Computed values

When B2 Co3 U1 (#191) is calculated with r2SCAN meta-GGA, the sizes of spin moments (with spin-orbit coupling, U) is 1.51 μB and the net spin moment (with spin-orbit coupling) is 1.40 μB per formula unit.

We ran r2SCAN+rVV10 on Bi2 Eu1 Mg5 Sb2 (#164) and found that its sizes of spin moments (with spin-orbit coupling, Eu) is 6.87 μB and its net spin moment (with spin-orbit coupling) is 6.98 μB per formula unit.